hexagonal Al1 Ba6 Sb2 [P-62m, No. 189] / r2SCAN+rVV10 / net spin moment (with spin-orbit coupling): 0.83 μB per formula unit
tetragonal B2 Te1 Ti5 [I4/mcm, No. 140] / DFT-r2SCAN / net spin moment (with spin-orbit coupling): 0.35 μB per formula unit